Calculated properties

According to PBEsol+DMFT, Nb3Zn2 in I4/mmm has a γ of 10.335 mJ/(mol K²).
According to PBEsol+DMFT, VSe2 in P-3m1 (remark: not the ground state) has a γ of 9.456 mJ/(mol K²).
At the PBEsol+DMFT level, WMo2 in P4/nmm shows a γ of 4.254 mJ/(mol K²).
According to PBEsol+DMFT, a slab cut parallel to the (100) plane of W3Al8 (~13 Å thick ({320} of the parent tetragonal lattice), outermost Al replaced by Ti) has a γ of 10.92 mJ/(mol K²).
According to PBEsol+DMFT, the SmRh2Ge2 (100) surface in I4/mmm (4.1 Å thick film) has a γ of 9.490 mJ/(mol K²).
According to PBEsol+DMFT, Hf3NbC2N2 in Cmmm has a γ of 6.120 mJ/(mol K²).
According to PBEsol+DMFT, MoGeO2 in C2/m has a γ of 3.692 mJ/(mol K²).
According to PBEsol+DMFT, TaRu4NiAl2 in R-3m has a γ of 10.792 mJ/(mol K²).
Experimentally, MnB2 (P6/mmm) has a Sommerfeld coefficient of 2.799 mJ/(mol K²). At the PBEsol+DMFT level, MnB2 in P63/mmc shows a γ of 11.106 mJ/(mol K²).
According to PBEsol+DMFT, HfTi2 in P-6m2 has a γ of 8.676 mJ/(mol K²).
At the PBEsol+DMFT level, W2VSe4Te2 in P3m1 (biaxially strained by -1% in the (0001) plane) shows a γ of 28.863 mJ/(mol K²).
According to PBEsol+DMFT, IrCo2 in C2/m has a γ of 38.52 mJ/(mol K²).